| Crystal | Symmetry | System | Functional | Remark | Result |
|---|---|---|---|---|---|
| orthorhombic antiperovskite Ba₃SiO | - | - | r²SCAN | - | bulk modulus 41 GPa |
| Cs₃Sr₂CaBr₉ | P3̄m1 | - | HSE | - | computed band gap 5.52 eV |
| tetragonal dimolybdenum nitride (001) grown on monoclinic molybdenum ditelluride (001) | - | - | r2SCAN+rVV10 | - | work of separation 1.49 J/m²; shortest distance across 2.67 Å; contact potential -1.17 eV |
| MnGeTeO₆ | P312 | at 300 K | r2SCAN+U | - | median speed (heat carriers along the worst direction) 1.9 km/s; median lifetime (heat carriers along the worst direction) 13 ps |
| TeAt₂ | P1 | - | r2SCAN+rVV10 | - | mean Bader charge (Te) 0.11 e; mean Bader charge (At) -0.06 e |
| Ba₂SrB₂O₆ | C2/m | neutral interstitial Li atom, 33-atom cell, from the pure elements | GGA-PBEsol | doubtful: the cell isn't fully relaxed | formation energy 1.33 eV |
| CuMnGaS₃ | P1 | spins up-down-up-down | WC | - | net magnetic moment 0.00 μB per atom |
| Bi₂O₂Se | I4/mmm | - | LAK | - | computed band gap 0.89 eV |
| Li₂MnP₂O₇ | P2₁/c | - | r2SCAN+U | - | site moments (Mn) 4.27 μB |
| Ba₅LaO₆ | C2/m | - | r²SCAN | - | mean Bader charge (Ba) 1.37 e; mean Bader charge (La) 1.98 e; mean Bader charge (O) -1.48 e |
| Pd₃NiSn₂Sb₆ | R3̄ | - | BEEF-vdW | - | formation energy -0.23 eV per atom |
| NaLi₂P | R3m | - | HSE | - | lowest optical phonon at the zone centre (negative if imaginary) 113.7 cm⁻¹ |